Calculated properties

According to r2SCAN+rVV10, Co2ZrGe2 (1 0 0) in I4/mmm, tetragonal (film thickness 3.8 Å) has a WF of 4.5 eV.
At the DFT (r2SCAN) level, TaRhP in P-62m shows a Ta 5d partial density of states at the Fermi level per eV per Ta atom of 0.70, a Rh 4d partial density of states at the Fermi level per eV per Rh atom of 0.25 and a P 3p partial density of states at the Fermi level per eV per P atom of 0.056.